DFT results

## ScPd3 in Fm-3m
r2SCAN+rVV10 results
magnetic moment: 0.00 μB/atom

## ThB$_2$C$_2$ in No. 127
r²SCAN results
magnetic moment: 0.00 μB/atom

## SnGe4Se5 in Pnma
r2SCAN+rVV10 results
magnetic moment: 0.00 μB/atom

## CaZnF$_4$ in No. 88
HSEsol results
magnetic moment: 0.00 μB/atom

## U$_2$Pd$_2$Sn in No. 127
HSE12 results
magnetic moment: 0.91 μB/atom

## CaCo$_2$Cl$_6$ in No. 12
r2SCAN+U+rVV10 results
magnetic moment: 0.00 μB/atom

## half-Heusler TiCoSb
GGA-PBE results
magnetic moment: 0.00 μB/atom

## CuZrF$_6$ in No. 2
LDA (VWN) results
magnetic moment: 0.00 μB/atom

## Mn$_3$Pt$_{12}$In in No. 123
r²SCAN results
magnetic moment: 0.87 μB/atom

## CaSn3Te4 in I4132
r²SCAN results
magnetic moment: 0.00 μB/atom

## Sr$_3$Ta$_5$O$_{15}$ in No. 127
r²SCAN results
magnetic moment: 0.00 μB/atom

## KTl$_2$VCl$_5$ in No. 71
r2SCAN+U+rVV10 results
magnetic moment: 0.00 μB/atom

## Sc$_5$SnGe$_2$ in No. 140
r²SCAN results
magnetic moment: 0.12 μB/atom

## Na$_4$Li$_2$WNiAs$_4$ in No. 23
r2SCAN+rVV10 results
magnetic moment: 0.00 μB/atom

## TaAlB in Cmcm
r²SCAN results
magnetic moment: 0.00 μB/atom

## CeFeF$_6$ in No. 225
r2SCAN+U results
magnetic moment: 0.75 μB/atom

## CaGa$_9$ZrO$_{15}$(BO$_3$) in No. 176
r²SCAN results
magnetic moment: 0.00 μB/atom

## Hg$_4$Po$_3$Te in No. 152
r2SCAN+rVV10 results
magnetic moment: 0.00 μB/atom